Simulation summary

ScAlCl<sub>6</sub> (R3) was studied in PET-OMat-S+D3(BJ) (machine-learned potential), where its cell volume V (hexagonal axes) equals 575.7 Å³ and its number of formula units Z equals 3.

Within PET-OMat-S (machine-learned potential), Zn<sub>3</sub>Ga<sub>3</sub>Sb<sub>2</sub>AsS<sub>3</sub> (Cm) is found to have a cell volume V (Z = 2) of 581.7 Å³.

zinc germanium nitride (ZnGeN<sub>2</sub>) (R3m) was studied in SevenNet-0 (machine-learned potential), where its cell volume V (hexagonal axes, 12 atoms) equals 143.4 Å³ and its volume per atom equals 11.95 Å³.

Within r²SCAN, TaVN<sub>2</sub> (P-6) is found to have a cell volume V of 125.4 Å³, a number of atoms in the cell of 12 and a volume per atom of 10.45 Å³.

Within PET-MAD-S 1.6 (machine-learned potential), rhombohedral CaC<sub>6</sub> is found to have a cell volume V (hexagonal axes, Z = 3) of 223.6 Å³.

Within r²SCAN, CrMo17N36 (R3m) is found to have a cell volume V (hexagonal axes, Z = 3) of 1516 Å³ and a volume per atom of 9.360 Å³.

Ba<sub>2</sub>CuTeSe<sub>6</sub> (I4/m) was studied in PET-OMat-S (machine-learned potential), where its cell volume V (Z = 2) equals 586.9 Å³.

TaNb2Si2Ge4 (P1) was studied in r²SCAN, where its cell volume V (9 atoms) equals 140.1 Å³.

KZr<sub>2</sub>F<sub>8</sub> (C2/m) was studied in r²SCAN, where its cell volume V equals 276.5 Å³ and its number of formula units Z equals 2.

Within r²SCAN, Cu2CdGeS2Te2 (P1) is found to have a cell volume V of 191.3 Å³ and a number of atoms in the cell of 8.

MgHf<sub>3</sub>N<sub>4</sub> (Pm-3m) was studied in GGA-PBEsol, where its cell volume V (8 atoms) equals 89.12 Å³.

Within GGA-PBE, NdVGa<sub>3</sub> (P6<sub>3</sub>/mmc) is found to have a cell volume V of 195.1 Å³ and a number of atoms in the cell of 10.

CaTaO3 (Imma) was studied in r²SCAN, where its cell volume V (20 atoms) equals 246.4 Å³ and its volume per atom equals 12.32 Å³.

Within GGA-PBEsol, Y<sub>2</sub>AgCd (P4/mmm) is found to have a cell volume V of 95.98 Å³ and a number of formula units Z of 1.

SrIr<sub>6</sub>In<sub>6</sub> (Immm) was studied in r²SCAN, where its cell volume V equals 488.3 Å³, its number of formula units Z equals 2 and its volume per atom equals 18.78 Å³.

Within r²SCAN, La<sub>2</sub>YPt<sub>4</sub>Ge<sub>3</sub> (P-4m2) is found to have a cell volume V (Z = 1) of 209.2 Å³ and a volume per atom of 20.92 Å³.

La<sub>10</sub>OSe<sub>14</sub> (I4<sub>1</sub>/acd) was studied in HSE06+D3, where its cell volume V (200 atoms) equals 5092 Å³ and its volume per atom equals 25.46 Å³.

Within GGA-PBE, PbSbO2Cl (Cmcm) is found to have a cell volume V (Z = 4) of 394.4 Å³.

Within r²SCAN, LaNiO6Br (P312) (remark: not the ground state; doubtful: two programs disagree under PBEsol) is found to have a cell volume V of 113.9 Å³ and a number of formula units Z of 1.

Within GGA-PBEsol, Li3Zn (Fm-3m) is found to have a cell volume V (16 atoms) of 253.7 Å³.

Zr<sub>3</sub>C (R-3c) was studied in r²SCAN, where its cell volume V (hexagonal axes) equals 457.7 Å³ and its number of atoms in the cell equals 24.

Within GGA-PBEsol, Co<sub>2</sub>Cu (P-3m1) is found to have a cell volume V of 32.12 Å³ and a number of formula units Z of 1.

Within r2SCANh, Ca7Zr3Sb2O18 (P1) is found to have a cell volume V of 384.9 Å³, a number of atoms in the cell of 30 and a volume per atom of 12.83 Å³.

Within r²SCAN, As2S5 (Fdd2) is found to have a cell volume V (Z = 8) of 1695 Å³ and a volume per atom of 30.27 Å³.